| Formula | Symmetry | Method | Electrons per atom (filled shells, Pb 6s) | Band centre from the valence band top (filled shells, Pb 6s) [eV] | Electrons per atom (filled shells, Pb 6p) | Electrons per atom (filled shells, Ga 4s) | Band centre from the valence band top (filled shells, Ga 4s) [eV] | Electrons per atom (filled shells, Ga 4p) |
|---|---|---|---|---|---|---|---|---|
| monoclinic Pb3Ga2I8 | C2/m | r2SCAN+rVV10 | 2.0 | -7.17 | 1.6 | 2.0 | -3.52 | 1.0 |